{"compound": "BiSn2Pt3Hf2Lu", "space_group": "C222_1", "method": "r2SCAN, harmonic, at constant volume", "harmonic heat capacity at 298 K by r2SCAN [J/(mol K)]": 216.9}